DFT results

PET-OMat-S (machine-learned potential) predicts that Cu2PtNiAl2 (space group P4mm) has a volume of the conventional unit cell of 78.46 Å³ and a number of atoms in the cell of 6.
r2SCAN meta-GGA predicts that ZnSnO3 (space group C2/m) has a unit cell volume (20 atoms) of 243.9 Å³.
r2SCAN meta-GGA gives MgCd2Se3 (space group C2) a volume of the conventional unit cell of 596.1 Å³ and a number of atoms in the cell of 24.
GGA-PBE gives Rb2Ge2Cl3I3 (space group Pmmm) a conventional cell volume of 362.3 Å³ and a number of formula units Z of 1.
r2SCAN+rVV10 gives Mn3CrSe6 (space group R-3) a volume of the unit cell (hexagonal axes, Z = 3) of 618.9 Å³ and a volume per atom of 20.63 Å³.
GGA-PBEsol gives Ag6In2BiSb (space group P-6m2) a volume of the unit cell (Z = 1) of 220.3 Å³.
GGA-PBEsol gives Ba3ZrTi2O9 (space group P4/mmm) a cell volume of 199.8 Å³ and a number of formula units Z of 1.
r2SCAN+rVV10 predicts that K2SnTe2 (space group Immm) has a volume of the conventional unit cell (Z = 2) of 367.3 Å³ and a volume per atom of 36.73 Å³.
r2SCAN meta-GGA predicts that CsCl-type HgMn (space group Pm-3m) has a volume of the conventional unit cell (Z = 1) of 36.77 Å³.
r2SCAN meta-GGA gives C40 TaGe2 a unit-cell volume (9 atoms) of 144.4 Å³ and a volume per atom of 16.04 Å³.
LAK predicts that eitelite Na2MgC2O6 has a cell volume (hexagonal axes) of 338.1 Å³ and a number of formula units Z of 3.
RPBE predicts that Ta (space group Im-3m) has a volume of the conventional unit cell of 37.30 Å³ and a number of atoms in the cell of 2.
GGA-PBE gives MgHfSb2 (space group R-3m) a unit cell volume (hexagonal axes, 12 atoms) of 312.0 Å³ and a volume per atom of 26.00 Å³.
HSE06 hybrid DFT gives Cs2Li2HfO4 (space group C2/m) a cell volume V of 697.0 Å³ and a number of atoms in the cell of 36.
r2SCAN meta-GGA predicts that Nb4CoRh5 (space group P-1) has a unit-cell volume (10 atoms) of 150.0 Å³ and a volume per atom of 15.00 Å³.
rev-vdW-DF2 predicts that Sn4SSe2Te (space group Pm) has a volume of the unit cell of 224.0 Å³ and a number of formula units Z of 1.